Compound, Space group, System, Method, Remark, Electron effective mass [m0]
C7H4F2Se, P21/m, pressurized to 0.5 GPa, r2SCAN+D4, -, 1.43
In2V3Cl8, C2/m, -, r2SCAN+U+rVV10, -, 2.50
Ba6La2Al4O15, P2/c, -, r2SCAN, -, 0.72
TiSiC2, P63mc, uniaxially strained by -0.75% along [11-20], PBEsol, doubtful, 0.65
Ba8PtSi2O14, C2/m, -, r2SCAN, -, 4.70
K3Ba2UO6, C2/m, -, r2SCAN+U, -, 2.90
RbLi2CuS2, I4/mmm, -, PBEsol, doubtful, 0.44
Pb2LaUS6, R3, -, r2SCAN+rVV10, -, 11.00
Cs2ZnSi, Cmcm, "(001) biaxial strain, ε = -1%", BEEF-vdW, -, 0.60
Al5PAs4, R3m, -, r2SCAN, -, 0.32
Y2AgAuO4, P-6m2, -, r2SCAN, -, 0.90
Na4PbGe2Se6, C2, -, r2SCAN+rVV10, -, 0.42
Li2Cu2ZrS4, C2/m, -, r2SCAN, -, 0.50
Sr3MgFe2O9, P-3m1, -4.5% biaxial strain in the (0001) plane, r2SCAN, -, 0.61
SbNS, P21/c, -, r2SCAN+rVV10, -, 0.70
Na3P3O6N3H3·H2O, C2, -, r2SCAN, -, 0.53